DFT results

compound  symmetry  method  result
CdIO₃F  P2₁2₁2₁  r2SCAN  main component Vzz of the EFG tensor at F 2.56 ×10²¹ V/m²; η of the EFG at F 0.10
SnPd₂BaAs  P4/nmm  r2SCAN  main component Vzz of the EFG tensor at As 3.42 ×10²¹ V/m²; η of the EFG at As 0.00; As quadrupolar coupling constant CQ (absolute value) 25.7 MHz; highest As NQR frequency 12.8 MHz